DFT results

## CFK₃O₃ (space group R3̄c), F-on-O antisite (F(O))
r2SCAN with HSE06 band edges results
zero phonon line (electron capture at charge +1): 3.06 eV
classical barrier to nonradiative capture (electron capture at charge +1): 0.00 eV

## Al₄NbZr (space group F4̄3m), +1% biaxial strain in the (001) plane, other dimensions held
DFT-r2SCAN results
lowest optical phonon at the zone centre (negative if imaginary): 149.9 cm⁻¹

## Ba2Ag4SnGe3 (space group P-4m2), neutral Ge interstitial, 30-atom cell
r2SCAN+SOC results
density of states within about 0.4 eV of the Fermi level: 0.386 states/eV per atom

## CaNpRb₂Te₄ (space group P2/m)
r2SCAN+rVV10 results
electron density of states mass: 6.0 m_e
effective density of conduction states at 300 K: 3.7e+20 per cm³
distance to the next conduction band of its spin: 0.01 eV
hole mass: 1.0 m_e
hole density of states mass: 1.7 m_e
effective density of valence states at 300 K: 5.7e+19 per cm³

## Cu₂MoSe₄ (space group I4̄2m), at 600 K
r2SCAN+rVV10 results
median free path (heat carriers): 21 nm
median speed (heat carriers): 1.8 km/s
median lifetime (heat carriers): 9.7 ps

## GaPY₂ (space group Cmcm)
DFT-r2SCAN results
plasma energy: 2.9 eV
root mean square Fermi speed: 0.43 ×10⁶ m/s
coupling weighted logarithmic mean phonon energy: 16 meV
coupling weighted root mean square phonon energy: 19 meV
lambda times mean square phonon energy: 110 meV²
phonon energy below which half of lambda lies: 17 meV

## B₄Ca₂Co₂Ir₂Rh (space group Fmmm)
DFT-r2SCAN results
quadrupole coupling size (Co): 31.1 MHz
highest NQR line (Co): 6.05 MHz
field gradient Vzz (Rh): 5.49 ×10²¹ V/m²
field gradient Vzz (B): 0.70 ×10²¹ V/m²

## Al₂Fe₃Mn (space group Cmmm)
DFT-r2SCAN results
unscreened plasma energy of free electrons: 3.90 eV
least unscreened plasma energy over polarisations: 3.43 eV
lowest plasmon: 18.66 eV
plasmonic quality −ε1/ε2 at 633 nm: 0.25
sunlight absorbed by an opaque piece: 39 %
daylight through a 10 nm film: 26 %

## CaIn₂La₂Ni₄ (space group C2/m)
DFT-r2SCAN results
formation energy: -0.34 eV per atom

## Cu₀.₆₂₅Ag₀.₃₇₅AlS₂ (space group I4̄2d), random solid solution
DFT-r2SCAN results
mean nearest neighbour distances (Cu–S): 2.33 Å
mean nearest neighbour distances (Ag–S): 2.52 Å

## BiCu₃FeO₁₂Sr₃Y₂ (space group Amm2)
DFT-HSE06 results
sizes of the largest moments within atomic spheres (Fe): 3.78 μB
sizes of the largest moments within atomic spheres (Cu): 0.69 μB
sizes of the largest moments within atomic spheres (O): 0.21 μB

## BiRuSbO6 (space group P-31c)
DFT-r2SCAN results
Neel temperature: 110 K
mean field temperature: 134 K
Curie Weiss temperature: 20 K
magnon bandwidth: 45 meV
fastest magnon speed: 13 km/s

## Br₆KNpV (space group P3̄1c)
r2SCAN+U results
sizes of spin moments (with spin-orbit coupling, Np): 3.65 μB
sizes of spin moments (with spin-orbit coupling, V): 2.61 μB
net spin moment (with spin-orbit coupling): 6.88 μB per formula unit

## Al₂As₄Ca₃ (space group Pnnm), at 300 K
DFT-r2SCAN results
frequency below which heat is carried (50%): 61 cm-1
frequency below which heat is carried (90%): 152 cm-1

## InPd₂Yb₂ (space group P4/mbm)
DFT-r2SCAN results
elastic constant (C11): 113 GPa
elastic constant (C12): 62.1 GPa
elastic constant (C13): 62.9 GPa
elastic constant (C33): 93.0 GPa
elastic constant (C44): 42.3 GPa
elastic constant (C66): 33.8 GPa

## HfSnS3 (space group Pnma), Hf on Sn's site
r2SCAN+rVV10 with HSE06 band edges results
remark: further charges may be stable
unpaired electrons (charge +2): 0.00
unpaired electrons (charge +1): 1

## Au₄CuTa (space group P4/mmm)
DFT-r2SCAN results
interband ε2 (0.5 eV): 73
interband ε2 (0.75 eV): 67
interband ε2 (1 eV): 46
interband ε2 (1.25 eV): 27
interband ε2 (1.5 eV): 20
interband ε2 (2 eV): 13

## HN₃U₂ (space group C2/m)
DFT-HSE06 results
calculated least direct gap: 1.09 eV

## Sn3Sb8 (space group R-3m)
r2SCAN+rVV10 results
interband ε2 (0.5 eV): 137
interband ε2 (0.75 eV): 138
interband ε2 (1 eV): 128
interband ε2 (1.25 eV): 108
interband ε2 (1.5 eV): 57
interband ε2 (2 eV): 29

## CaIrMg (space group P6̄2m)
DFT-r2SCAN results
interband ε2 (0.5 eV): 49
interband ε2 (0.75 eV): 43
interband ε2 (1 eV): 24
interband ε2 (1.25 eV): 31
interband ε2 (1.5 eV): 31
interband ε2 (2 eV): 15

## AcNpO₆Sc (space group P3̄1c)
r2SCAN+U results
field gradient Vzz (Sc): 1.52 ×10²¹ V/m²
field gradient's asymmetry (Sc): 0.00
quadrupole coupling size (Sc): 8.09 MHz
highest NQR line (Sc): 1.73 MHz
field gradient Vzz (Ac): -8.56 ×10²¹ V/m²
field gradient's asymmetry (Ac): 0.00

## CaO₃Zr (space group R3c)
DFT-r2SCAN results
gap slope with pressure: 14.7 meV/GPa
calculated gap slope with log volume: -2.23 eV
calculated least direct gap slope with log volume: -2.36 eV
hydrostatic bulk modulus: 152 GPa
experiment: CaO3Zr (GdFeO3-type perovskite, Pnma): bulk modulus = 154 GPa (isothermal, from high-pressure compression)

## cubic Mo (110) on tetragonal BaTiO₃ (100)
r2SCAN+rVV10 results
shortest distance across: 2.16 Å
interface dipole: 0.31 eV

## Cu₂Hg₀.₅Mn₀.₅GeS₄ (space group Pmn2₁), random solid solution
DFT-r2SCAN results
mean sizes of spin moments in atomic spheres (Mn): 4.18 μB

## BiS₃Sc (space group P2₁/m)
r2SCAN and r2SCAN+rVV10 results
highest polar longitudinal frequency: 380 cm-1

## (001) Co₂La₂O₈SrTh surface (space group P4/nbm)
DFT-r2SCAN results
surface energy: 0.92 J/m²

## Al₁₀Ca₇ (space group R3̄m)
DFT-r2SCAN results
electrons per atom (filled shells, Al 3p): 2.7
band centre from the Fermi level (filled shells, Al 3p): -2.52 eV

## GaSi₂Y₂ (space group P4/mbm)
DFT-r2SCAN results
field gradient Vzz (Si): -3.65 ×10²¹ V/m²
field gradient's asymmetry (Si): 0.30

## Cr₂GdO₈Y (space group I4̄m2)
r2SCAN+U results
electron density of states mass: 5.7 m_e
effective density of conduction states at 300 K: 3.4e+20 per cm³
distance to the next conduction band of its spin: 0.03 eV
distance to the conduction bottom of the other spin: 0.81 eV
hole mass: 4.4 m_e
hole density of states mass: 3.3 m_e

## Co₃Li₂N₃Na₃ (space group P6̄2m)
DFT-r2SCAN results
energy above hull: 0.0 meV/atom
cohesive energy: 3.39 eV/atom
density: 3.19 g/cm³

## In₂Se₃ (space group Cc)
r2SCAN+rVV10 and r2SCAN results
elastic constant (C11): 52.1 GPa
elastic constant (C12): 18.9 GPa
elastic constant (C13): 14.9 GPa
elastic constant (C22): 47.3 GPa
elastic constant (C23): 11.1 GPa
elastic constant (C33): 65.6 GPa

## NASICON-type LiO₁₂P₃Zr₂ (space group R3̄c)
DFT-r2SCAN results
energy above hull: 18 meV/atom
cohesive energy: 6.11 eV/atom
density: 3.18 g/cm³
experiment: LiO12P3Zr2 (phase not stated): density = 3.16 g/cm³ (single crystal, X-ray density, X-ray diffraction)